First-principles data

compound & space group & system & functional & result & expt. \\
\hline
Ga4SnO8 & C2/m & hole transport & HSE06 + SOC & S (900 K, doping 1e+18 cm⁻³) 815 μV K⁻¹; S (900 K, doping 1e+19 cm⁻³) 617 μV K⁻¹; S (900 K, doping 1e+20 cm⁻³) 419 μV K⁻¹; S (900 K, doping 1e+21 cm⁻³) 222 μV K⁻¹ & - \\
Ti2Si & P-62m & - & DFT-r2SCAN & phonon resistivity ρph perpendicular to c at T = 300 K 69.03 μΩ cm; e-ph resistivity at 300 K (I ∥ c) 12.80 μΩ cm; electron-phonon coupling constant λ 0.175; mean free path of electrons at 300 K 8.536 nm & - \\
Sc6MnSb2 & P-62m & - & DFT-r2SCAN & mass density 4.59 g/cm3; formation energy with respect to competing phases -22 meV per atom; cohesive energy of the solid 4.25 eV per atom; density of states at the Fermi level 0.47 per eV per atom & - \\
Ca6ZrSe8 & Fm-3m & at 4 GPa & PBEsol0 & calculated direct band gap 2.931 eV & - \\
Mg2Ir3Sb & P-3m1 & - & DFT-HSE06 & elastic stiffness constant C33 354.4 GPa; elastic stiffness constant C44 80.48 GPa; Poisson's ratio (Voigt–Reuss–Hill average) 0.293; longitudinal wave speed cL in a polycrystal 4.818 km s⁻¹; polycrystalline shear wave velocity 2.607 km s⁻¹; Debye temperature ΘD from the average sound velocity 349.8 K & - \\
Ag3Zn & I4/mmm & - & DFT-r2SCAN & average atomic basin volume of silver from Bader analysis 17.4 Å^3; average atomic basin volume of zinc from Bader analysis 13.8 Å^3 & - \\
Ba3Cr2O8 & Cc & - & r²SCAN+U & distance to the convex hull 0.0 meV per atom; mass density 5.24 g/cm3 & Ba3Cr2O8 (hexagonal, R-3m): density = 5.25 g/cm³ (298 K) \\
Sr2RhPtZn6 & Fm-3m & - & DFT-r2SCAN & spectral reflectance R(λ) at 450 nm 41 %; spectral reflectance R(λ) at 550 nm 33 %; spectral reflectance R(λ) at 633 nm 34 %; spectral reflectance R(λ) at 650 nm 34 % & - \\